Calculated properties

We ran DFT-r2SCAN on a (310)-oriented surface of GaY4CaS4 (I4/m, #87) and found that its ΔE_ads of undissociated NH3 at the r²SCAN level is -0.96 eV.